Simulation summary

crystal, space group, theory, unit cell volume (Z = 8) [Å³], volume per atom [Å³]
Ti3VC3N, I4132, r2SCAN, 616.3, 9.630